Computed values

| compound | symmetry | method | result |
|---|---|---|---|
| SrZn<sub>15</sub>TeS<sub>15</sub> | Pmn2<sub>1</sub> | r2SCANh | volume of the unit cell (64 atoms) 1332 Å³; volume per atom 20.82 Å³ |
| GaNbO<sub>3</sub> (gallium niobium oxide) | Pc | r2SCAN meta-GGA | cell volume V 1051 Å³; number of atoms in the cell 80; volume per atom 13.14 Å³ |
| wurtz-stannite Ag<sub>2</sub>CdGeS<sub>4</sub> | - | r2SCAN meta-GGA | unit cell volume 368.0 Å³; number of atoms in the cell 16 |
| Fe-Co-Ir compound Fe<sub>13</sub>Co<sub>2</sub>Ir | P4/mmm | HSE06 hybrid DFT | unit cell volume 197.8 Å³; number of atoms in the cell 16 |